Computed values

| compound | space group | method | volume of the conventional unit cell (Z = 4) [Å³] | volume per atom [Å³] |
|---|---|---|---|---|
| monoclinic Sc3SbSe2 | C2/c, no. 15 | DFT-PBEsol | 509.1 | 21.21 |